Calculated properties

Formula	Space group	Case	Functional	Result
Sn1 Te4 Ti1	P3m1, no. 156	-1.5% (0001) biaxial strain	rVV10	frequency of the lowest Γ-point optical mode (negative values denote imaginary frequencies) 14.85 cm-1
VGa	Cmcm	on the lattice of TaGa	MACE-MPA-0 (machine-learned potential)	frequency of the lowest Γ-point optical mode (negative values denote imaginary frequencies) 69.08 cm-1
Al1 La1 S1 Se1	Pm, no. 6	+1.6% biaxial strain parallel to (001), zero out-of-plane strain	PET-OMAD-S (machine-learned potential)	frequency of the lowest Γ-point optical mode (negative values denote imaginary frequencies) 92.72 cm-1
D019 Fe$_{3}$Ga	-	+1.6% biaxial strain parallel to (10$\bar{1}$0), zero out-of-plane strain	r2SCAN	frequency of the lowest Γ-point optical mode (negative values denote imaginary frequencies) 44.85 cm-1
Al2 In3 N2 P3	R3m, no. 160	uniaxial strain ∥ [1$\bar{1}$00]: +2.4%, transverse dimensions constant	r2SCAN	frequency of the lowest Γ-point optical mode (negative values denote imaginary frequencies) 44.12 cm-1
Bi1 Lu2 O6 P1	R3m, no. 160	-	PBEsol	frequency of the lowest Γ-point optical mode (negative values denote imaginary frequencies) 48.01 cm-1; average ε$_{∞}$ 3.902; long-wavelength index of refraction (isotropic average) 1.975; birefringence (n$_{e}$ − n$_{o}$) -0.034
Nb8Ni3Ru	C2/m	-2% biaxial strain in the (001) plane	r2SCAN	frequency of the lowest Γ-point optical mode (negative values denote imaginary frequencies) 85.34 cm-1
ordered ZnS$_{0.5}$Te$_{0.5}$	R3m, no. 160	-	PBEsol	frequency of the lowest Γ-point optical mode (negative values denote imaginary frequencies) 35.06 cm-1
In4Ga3P3As4	R3m	+1.5% uniaxial strain along [0001]	PBEsol	frequency of the lowest Γ-point optical mode (negative values denote imaginary frequencies) 29.20 cm-1
ordered In$_{0.2}$Ga$_{0.4}$Al$_{0.4}$As	I$\bar{4}$m2, no. 119	uniaxial strain ∥ [110]: +3%	SevenNet-0 (machine-learned potential)	frequency of the lowest Γ-point optical mode (negative values denote imaginary frequencies) 49.84 cm-1
ScNi2	Fd-3m	at 5 GPa	PET-MAD-S 1.6 (machine-learned potential)	frequency of the lowest Γ-point optical mode (negative values denote imaginary frequencies) 126.7 cm-1
GeP	R3m	-	optB88-vdW	frequency of the lowest Γ-point optical mode (negative values denote imaginary frequencies) 68.34 cm-1
ordered Hg$_{0.5}$Zn$_{0.5}$S$_{0.5}$Se$_{0.5}$	P3m1, no. 156	+1% (0001) biaxial strain	PBEsol	frequency of the lowest Γ-point optical mode (negative values denote imaginary frequencies) 32.75 cm-1; mean κ$_{lat}$ (T = 300 K) 1.246 W/m-K; phonon thermal conductivity perpendicular to the c-axis at 300 K 1.409 W/m-K; lattice thermal conductivity κ$_{L}$ along c at 300 K 0.919 W/m-K; orientation-averaged phonon thermal conductivity at 300 K for isotopically pure material 1.256 W/m-K
GaAlP2	P-4m2	-	PBEsol	frequency of the lowest Γ-point optical mode (negative values denote imaginary frequencies) 116.5 cm-1; mean κ$_{lat}$ (T = 300 K) 46.50 W/m-K; phonon thermal conductivity perpendicular to the c-axis at 300 K 49.78 W/m-K; lattice thermal conductivity κ$_{L}$ along c at 300 K 39.95 W/m-K; orientation-averaged phonon thermal conductivity at 300 K for isotopically pure material 47.57 W/m-K
Al1 Pt1 Ti1	P6$_{3}$/mmc, no. 194	-	HISS	frequency of the lowest Γ-point optical mode (negative values denote imaginary frequencies) 90.21 cm-1
ordered Zr$_{0.5}$Hf$_{0.5}$Zn$_{2}$	F$\bar{4}$3m, no. 216	in the unit cell of ZrTiZn$_{4}$	MACE-MPA-0 (machine-learned potential)	frequency of the lowest Γ-point optical mode (negative values denote imaginary frequencies) 104.0 cm-1
CdSn2Se3	P-3m1	-	MACE-MPA-0 (machine-learned potential)	frequency of the lowest Γ-point optical mode (negative values denote imaginary frequencies) 52.90 cm-1
Hf1 N2 S1 Ti1	I4mm, no. 107	-1% (001) biaxial strain	PBEsol	frequency of the lowest Γ-point optical mode (negative values denote imaginary frequencies) 51.94 cm-1
Sc2Si	P-3m1	-	HSE06+D3(BJ)	frequency of the lowest Γ-point optical mode (negative values denote imaginary frequencies) 188.1 cm-1
half-Heusler TiCoAs	F-43m	-	optB88-vdW	frequency of the lowest Γ-point optical mode (negative values denote imaginary frequencies) 248.0 cm-1
Cu1 Mg1 Sc1	I4mm, no. 107	-	r2SCAN	frequency of the lowest Γ-point optical mode (negative values denote imaginary frequencies) 176.9 cm-1; phonon-induced electrical resistivity parallel to the basal plane at 300 K 16.42 μΩ cm; phonon-induced electrical resistivity in the c direction at 300 K 19.03 μΩ cm; electron-phonon coupling parameter 0.408; mean free path of electrons at 300 K 6.609 nm
CsK3Cl4	Cmmm	+3% biaxial strain in the (010) plane	PBEsol	frequency of the lowest Γ-point optical mode (negative values denote imaginary frequencies) 44.21 cm-1
As1 S3 Y4	I4/mmm, no. 139	-	PET-MAD-S 1.6 (machine-learned potential)	frequency of the lowest Γ-point optical mode (negative values denote imaginary frequencies) 76.42 cm-1
Al2 Hf1 V1	I4/mmm, no. 139	-	PBEsol	frequency of the lowest Γ-point optical mode (negative values denote imaginary frequencies) 92.32 cm-1; phonon-induced electrical resistivity parallel to the basal plane at 300 K 21.46 μΩ cm; phonon-induced electrical resistivity in the c direction at 300 K 24.01 μΩ cm; electron-phonon coupling parameter 0.420; mean free path of electrons at 300 K 6.417 nm